Nb-Sn compound Nb2Sn in Cmmm, lattice parameters set to Hf2Sn values by SG4 -> N(E) within ~0.2 eV of E_F 0.706 states/eV per atom
MoPSb in Cmc21, ε_biax = -2.4% in the (100) plane by DFT-PBEsol -> N(E) within ~0.2 eV of E_F 0.253 states/eV per atom, total energy per atom referenced to zero strain 19.61 meV per atom, mean in-plane stress σ_∥ (positive = tensile) -7.572 GPa
Mn-Pt-Ni compound MnPtNi2 in P4/mmm by v2-sregTM -> N(E) within ~0.2 eV of E_F 0.631 states/eV per atom, Fermi velocity averaged over the Fermi surface 3.664 10⁵ m/s, spin polarization near the Fermi level 4.78 %, largest single-site spin moment (m_max) 3.420 Bohr magnetons
CrB-type YSi in Cmcm, ε_biax = -1.5% in the (100) plane by hybrid DFT (HSE06) -> N(E) within ~0.2 eV of E_F 0.410 states/eV per atom, Fermi velocity averaged over the Fermi surface 5.510 10⁵ m/s, total energy per atom referenced to zero strain 5.975 meV per atom, mean in-plane stress σ_∥ (positive = tensile) -3.069 GPa
ruthenium platinum oxide (RuPtO4) in Cmmm, ε_biax = +2.4% in the (001) plane by DFT-PBEsol -> N(E) within ~0.2 eV of E_F 0.623 states/eV per atom, total energy per atom referenced to zero strain 14.04 meV per atom, mean in-plane stress σ_∥ (positive = tensile) 8.620 GPa
platinum gold oxide (PtAuO2) in P2/m by hybrid DFT (HSE06) -> N(E) within ~0.2 eV of E_F 0.083 states/eV per atom
V-Cu compound V3Cu in Cmmm, (0 1 0) surface, t_film = 5.8 Å by vdW-DF-C09 -> N(E) within ~0.2 eV of E_F 1.149 states/eV per atom
Ag-Cu-Al compound Ag2CuAl in Pmmm by DFT (LDA) -> N(E) within ~0.2 eV of E_F 0.272 states/eV per atom, Fermi velocity averaged over the Fermi surface 11.24 10⁵ m/s
ordered Hf0.5Zr0.5STe in P-3m1, ε_biax = +0.5% in the (0001) plane by DFT (r2SCAN) -> N(E) within ~0.2 eV of E_F 0.267 states/eV per atom
W-Rh-Ni compound WRhNi2 in I4/mmm by DFT (r2SCAN) -> N(E) within ~0.2 eV of E_F 0.665 states/eV per atom, Fermi velocity averaged over the Fermi surface 3.451 10⁵ m/s
Au2HgGeTe4 in I-42m by TPSS -> N(E) within ~0.2 eV of E_F 0.134 states/eV per atom
barium manganese cobalt phosphide (BaMnCoP2) in I-4m2 by DFT-PBEsol -> N(E) within ~0.2 eV of E_F 0.542 states/eV per atom, G_VRH 60.80 GPa, E_Hill 150.9 GPa, c11 200.9 GPa, c12 65.93 GPa, c13 62.62 GPa
strontium nickel arsenide (SrNi2As2) in I4/mmm, +3% equibiaxial strain in (100), other strain components zero by WC -> N(E) within ~0.2 eV of E_F 0.610 states/eV per atom
MnCo2AuN in P4/mmm by DFT-PBEsol -> N(E) within ~0.2 eV of E_F 0.857 states/eV per atom, spin polarization near the Fermi level -32.72 %, G_VRH 92.57 GPa, E_Hill 242.8 GPa, c11 380.6 GPa, c12 175.9 GPa
TiCu2Al in Fm-3m by mBEEF -> N(E) within ~0.2 eV of E_F 0.395 states/eV per atom, Fermi velocity averaged over the Fermi surface 5.404 10⁵ m/s
Ba-Mg-Ag compound BaMgAg2 in R-3m by DFT (r2SCAN) -> N(E) within ~0.2 eV of E_F 0.519 states/eV per atom, Fermi velocity averaged over the Fermi surface 6.258 10⁵ m/s